Simulation summary

Y12Co5Al in Immm by r2SCAN => slope of ln(magnetic moment) vs. ln(volume) 2.01, K 55.4 GPa
Ti2TaFe3 in P4/mmm by r2SCAN => slope of ln(magnetic moment) vs. ln(volume) 4.06, K 161 GPa